Computed values

DFT (r2SCAN) run on Ni2Pt3Cu (space group P4/mmm) finished: resistivity times mean free path along worst axis = 9.72 ×10⁻¹⁶ Ω m², spin polarisation of current = 36 %
DFT (r2SCAN) run on Y₆Ru₂In (space group No. 71) finished: resistivity times mean free path along worst axis = 47.7 ×10⁻¹⁶ Ω m²
DFT (r2SCAN) run on SrMg₄Pd (space group No. 51) finished: resistivity times mean free path along worst axis = 21.1 ×10⁻¹⁶ Ω m²
DFT (r2SCAN) run on Y3Ga2Si2 (space group C2/m) finished: resistivity times mean free path along worst axis = 41.6 ×10⁻¹⁶ Ω m²